Calculations on ferberite (FeWO4) with SCAN (remark: other calculations of this phase find no net moment) yield a total magnetization per formula unit of 4.00 μ_B.
Calculations on Cd2GeSe4 (#121) with HSE06 yield a total magnetization per formula unit of 0.00 μ_B.
Calculations on Mg2NiRh5B2 (#127) with r2SCAN yield a total magnetization per formula unit of 1.49 μ_B.
With r2SCAN, we obtain for Mg2CdZn3 (#194) a total magnetization per formula unit of 0.00 μ_B.
Calculations on YAgTe2 (#227) with r2SCAN+rVV10 yield a total magnetization per formula unit of 0.00 μ_B.
With r2SCAN+rVV10, we obtain for CaPuCl6 (#148) a total magnetization per formula unit of 4.0 μ_B.
With r2SCAN, we obtain for NaCuMnS2 (#43) a total magnetization per formula unit of 0.00 μ_B.
With PBE, we obtain for In2ZrF6 (#15) a total magnetization per formula unit of 0.00 μ_B.
With r2SCAN+rVV10, we obtain for Cs2MnS2 (#72) a total magnetization per formula unit of 0.00 μ_B.
Calculations on WV2S2Se4 (P3m1) with r2SCAN+D3(BJ) (remark: other calculations of this phase find no net moment) yield a total magnetization per formula unit of 1.99 μ_B.
With r2SCAN+rVV10, we obtain for NaCl-type NdSb (remark: 4f moments left out) a total magnetization per formula unit of 0.00 μ_B.
Calculations on Cs2RbBiF6 (#14) with r2SCAN yield a total magnetization per formula unit of 0.00 μ_B.